Compound, Symmetry, System, Functional, Remark, Surface energy [J m-2]
Ti₂MoSn, "P4/mmm, no. 123", "(001) facet, outermost layer half a plane of Sn, subsurface Ti", r²SCAN, -, 1.63
calcium aluminum silicon nitride, "P2₁, no. 4", "(100) facet, 4.9 Å film", LDA, doubtful: it includes the strain energy of another functional's geometry, 1.68
Y3Sc7, C2/m, "(100) surface, 8.3 Å film", SG4, doubtful: it includes the strain energy of another functional's geometry, 1.29
La₂Cu₂In, "P4/mbm, no. 127", "(110) facet, outermost layer half a plane of In, subsurface La", r²SCAN, -, 1.13
FePd₇, "I4/mmm, no. 139", (116) facet, r²SCAN, -, 1.72
NaCu₅V₂O₁₂, "Pn-3, no. 201", (111) facet, r²SCAN, -, 0.87
CsSc₂ThTe₂, "P-3m1, no. 164", (10-11) facet, r²SCAN, -, 0.06
Rh₂ZnGe, "Fm-3m, no. 225", "(110) facet, 10.6 Å film", PET-MAD-S 1.6 (machine-learned potential), -, 1.39
2H-YCuO₂, -, (10-10) facet, r²SCAN, -, 0.87
K3Nb3O6(BO3)2, P31m, (3-1-21) surface, r²SCAN, perhaps lowered by a distortion, 1.24
LaNiAgSi₂, "P4/nmm, no. 129", "(100) facet, 4.2 Å film", HSE06, doubtful: it includes the strain energy of another functional's geometry, 1.37
Mg₆Si₂N, "Fm-3m, no. 225", "(111) facet, outermost layer Mg₃Si, subsurface N", r²SCAN, -, 0.77
MoBiO₄, "Pnc2, no. 30", "(010) facet, 8.1 Å film", optB86b-vdW, doubtful: it includes the strain energy of another functional's geometry, 0.55
cubic Zn₂Ti₃O₈, -, "(110) facet, outermost layer half a plane of Ti₂O₄, subsurface 2 O", r²SCAN, -, 0.76
AgIn3, P-6m2, "(11-20) surface, 8.1 Å film", PBEsol, "doubtful: the cells may differ in a second way, such as a distortion that only some of them made, so their differences needn't come from the stated change", 0.43
Ti₂CuBe₃, "P6₃/mmc, no. 194", (10-11) facet, r²SCAN, -, 2.37